Simulation summary

[HSE06] monoclinic YNbO4, +3.38% shear strain between [100] and [010]: mean NN distance = 1.940 Å, shortest O–neighbor distance in the first coordination shell = 1.840 Å, maximum distance from O to its first-shell neighbors = 1.912 Å
[r²SCAN] BaAu2B2 [I4/mmm], on the lattice of BaRh2B2: mean NN distance = 2.450 Å, ⟨d⟩ from the Au site to its 4 NNs = 2.242 Å
[PBEsol] VMo, slab model of the (001) surface, about 12 Å thick ({100} on the underlying cubic axes), with W for the outermost Mo: mean NN distance = 2.581 Å, geometric thickness (center to center of the outermost atoms) = 10.28 Å, substituent–host NN distance in the slab = 2.535 Å
[r²SCAN] (001) Nb4Au surface [C2/m, #12], 21.7 Å film: mean NN distance = 2.699 Å, slab thickness d between the centres of the outermost atoms = 20.84 Å, shortest interatomic distance = 2.478 Å
[r²SCAN] Ag2ZnGa2S5 [Cm, #8], -1.5% biaxial strain in the (001) plane, other dimensions held: mean NN distance = 2.304 Å, shortest Ag–neighbor distance in the first coordination shell = 2.486 Å, maximum distance from Ag to its first-shell neighbors = 2.533 Å
[r²SCAN] Ti3Ni2In3 [P-62m, #189], on the lattice of Ti3Rh2In3: mean NN distance = 2.729 Å, ⟨d⟩ from the Ni site to its 11 NNs = 2.785 Å
[PBEsol] (001) Co4Ni surface [Immm, #71], 18.3 Å film: mean NN distance = 2.401 Å, slab thickness d between the centres of the outermost atoms = 16.89 Å, shortest interatomic distance = 2.348 Å
[r²SCAN] (101) Ti5Se4 surface [I4/m, #87], 12.9 Å film: mean NN distance = 2.548 Å, slab thickness d between the centres of the outermost atoms = 11.77 Å, shortest interatomic distance = 2.423 Å
[HSE06] Mg2CdS3 [Fdd2], (010) surface, 6.0 Å film: mean NN distance = 2.400 Å, slab thickness d between the centres of the outermost atoms = 4.165 Å, shortest interatomic distance = 2.362 Å
[PBEsol] Re2FeSn3 [Cmmm], on the lattice of Mn2FeSn3: mean NN distance = 2.626 Å, ⟨d⟩ from the Re site to its 10 NNs = 2.656 Å
[r2SCAN+rVV10] SnHf2S2Se4 [P3m1, #156], on the lattice of SnPt2S2Se4: mean NN distance = 2.600 Å, ⟨d⟩ from the Hf site to its 6 NNs = 2.612 Å
[r2SCAN+D3(BJ)] Pd3TeSSe4 [P3m1, #156], +1.5% biaxial strain in the (0001) plane, other dimensions held: mean NN distance = 2.542 Å, shortest Pd–neighbor distance in the first coordination shell = 2.494 Å, maximum distance from Pd to its first-shell neighbors = 2.632 Å
[r²SCAN] ordered GaP0.8Sb0.2 [I-4m2, #119], on the lattice of In5P4Sb: mean NN distance = 2.596 Å, ⟨d⟩ from the Ga site to its 4 NNs = 2.615 Å
[r²SCAN] Nb2MoO8 [C2/m, #12], on the lattice of V2MoO8: mean NN distance = 1.827 Å, ⟨d⟩ from the Nb site to its 5 NNs = 1.904 Å
[PBEsol] Na2MgSiS4 [I-42m, #121], on the lattice of Na2MgGeS4: mean NN distance = 2.397 Å, ⟨d⟩ from the Si site to its 4 NNs = 2.150 Å
[r²SCAN] CaRuAsF [P4/nmm], (101) surface, 10.8 Å film: mean NN distance = 2.363 Å, slab thickness d between the centres of the outermost atoms = 10.27 Å, shortest interatomic distance = 2.302 Å
[r2SCAN+rVV10] PtZrSe3Te [Pm], +1.5% uniaxial strain along [001], other dimensions held: mean NN distance = 2.589 Å, shortest Pt–neighbor distance in the first coordination shell = 2.532 Å, maximum distance from Pt to its first-shell neighbors = 2.707 Å
[r²SCAN] (100) SrScAs surface [I4/mmm, #139], 6.6 Å film: mean NN distance = 2.969 Å, slab thickness d between the centres of the outermost atoms = 4.846 Å, shortest interatomic distance = 2.764 Å
[PBEsol] MgGaF5 [P-1, #2] (remark: doubtful): mean NN distance = 1.843 Å, unit-cell edge length a = 3.576 Å, b-axis length = 5.203 Å, unit-cell parameter c = 5.268 Å, ⟨d⟩ from the Ga site to its 4 NNs = 1.887 Å
[HSE06] (110) CaSn2S3 surface [I4/mmm, #139], 8.6 Å film: mean NN distance = 2.788 Å, slab thickness d between the centres of the outermost atoms = 5.607 Å, shortest interatomic distance = 2.777 Å
[r²SCAN] B8 BaO, on the lattice of RaO: mean NN distance = 2.834 Å, ⟨d⟩ from the Ba site to its 6 NNs = 2.834 Å
[r²SCAN] PbMn2F6 [P-31m], on the lattice of PbCo2F6: mean NN distance = 2.117 Å, ⟨d⟩ from the Mn site to its 6 NNs = 2.078 Å
[r²SCAN] (010) GeSiC surface [Cm, #8], 5.0 Å film: mean NN distance = 1.764 Å, slab thickness d between the centres of the outermost atoms = 3.619 Å, shortest interatomic distance = 1.354 Å
[r²SCAN] ZrWCrC [P-6m2, #187], on the lattice of ZrTaCrC: mean NN distance = 2.320 Å, ⟨d⟩ from the W site to its 12 NNs = 3.041 Å